| crystal | symmetry | functional | result |
|---|---|---|---|
| cubic lead titanate (100) with a potassium hydride (100) overlayer | - | r2SCAN+rVV10 | work of separation 1.75 J m⁻²; shortest interatomic distance across the interface 1.96 Å; interfacial dipole energy -2.24 eV |
| ScFe2Si2 | I4/mmm | r2SCAN + SOC | total spin magnetisation (μ₀M_spin) 0.79 T |